Calculated properties

| Compound | Space group | Functional | Result |
|---|---|---|---|
| Sc4RhZn3 | P4/mmm | r²SCAN | mean Bader basin volume (Sc) 11.7 Å³; mean Bader basin volume (Rh) 25.4 Å³; mean Bader basin volume (Zn) 23.9 Å³ |
| Sc3Co2Ag | P4/mmm | r²SCAN | states at the Fermi level per eV per atom of its element (Sc 3d) 0.42; states at the Fermi level per eV per atom of its element (Co 3d) 0.15; states at the Fermi level per eV per atom of its element (Ag 4d) 0.045 |